{"compound": "Ca4YO(BO3)3", "space_group": "Cm", "method": "DFT (r2SCAN)", "S_vib at 50 K [J/(mol K)]": 18, "S_vib at 100 K [J/(mol K)]": 76, "S_vib at 200 K [J/(mol K)]": 205, "S_vib at 298 K [J/(mol K)]": 317, "S_vib at 600 K [J/(mol K)]": 563, "S_vib at 1000 K [J/(mol K)]": 772}
{"compound": "SrCaW2O8 (strontium calcium tungsten oxide)", "space_group": "#119", "method": "DFT (r2SCAN)", "S_vib at 50 K [J/(mol K)]": 35, "S_vib at 100 K [J/(mol K)]": 100, "S_vib at 200 K [J/(mol K)]": 214, "S_vib at 298 K [J/(mol K)]": 299, "S_vib at 600 K [J/(mol K)]": 475, "S_vib at 1000 K [J/(mol K)]": 619}
{"compound": "MnTe", "space_group": "F-43m", "lab value": "MnTe (P63/mmc): standard entropy 22.4 cal/(mol K) (298 K)", "method": "r2SCAN+rVV10", "S_vib at 50 K [J/(mol K)]": 17.6, "S_vib at 100 K [J/(mol K)]": 38.0, "S_vib at 200 K [J/(mol K)]": 67.0, "S_vib at 298 K [J/(mol K)]": 85.8, "S_vib at 600 K [J/(mol K)]": 119.8, "S_vib at 1000 K [J/(mol K)]": 145.2}
{"compound": "ordered Sr0.625Ca0.375Te", "space_group": "#166", "method": "r2SCAN+rVV10", "S_vib at 50 K [J/(mol K)]": 13.8, "S_vib at 100 K [J/(mol K)]": 36.8, "S_vib at 200 K [J/(mol K)]": 67.6, "S_vib at 298 K [J/(mol K)]": 86.8, "S_vib at 600 K [J/(mol K)]": 121.2, "S_vib at 1000 K [J/(mol K)]": 146.6}
{"compound": "Mn2Sc2O7 (manganese scandium oxide)", "space_group": "#227", "method": "r2SCAN+U", "S_vib at 50 K [J/(mol K)]": 8, "S_vib at 100 K [J/(mol K)]": 35, "S_vib at 200 K [J/(mol K)]": 108, "S_vib at 298 K [J/(mol K)]": 178, "S_vib at 600 K [J/(mol K)]": 338, "S_vib at 1000 K [J/(mol K)]": 470}
{"compound": "ZnMnO(PO4)", "space_group": "#15", "method": "r2SCAN+U", "S_vib at 50 K [J/(mol K)]": 12.0, "S_vib at 100 K [J/(mol K)]": 40.0, "S_vib at 200 K [J/(mol K)]": 97.6, "S_vib at 298 K [J/(mol K)]": 147.2, "S_vib at 600 K [J/(mol K)]": 257.6, "S_vib at 1000 K [J/(mol K)]": 352.0}
{"compound": "ZnBeS2 (zinc beryllium sulfide)", "space_group": "#8", "method": "DFT (r2SCAN)", "S_vib at 50 K [J/(mol K)]": 5.6, "S_vib at 100 K [J/(mol K)]": 22.0, "S_vib at 200 K [J/(mol K)]": 58.0, "S_vib at 298 K [J/(mol K)]": 88.0, "S_vib at 600 K [J/(mol K)]": 150.4, "S_vib at 1000 K [J/(mol K)]": 199.6}
{"compound": "Ca2PtN2 (calcium platinum nitride)", "space_group": "#139", "method": "DFT (r2SCAN)", "S_vib at 50 K [J/(mol K)]": 10.5, "S_vib at 100 K [J/(mol K)]": 36.0, "S_vib at 200 K [J/(mol K)]": 86.5, "S_vib at 298 K [J/(mol K)]": 125.0, "S_vib at 600 K [J/(mol K)]": 204.0, "S_vib at 1000 K [J/(mol K)]": 265.5}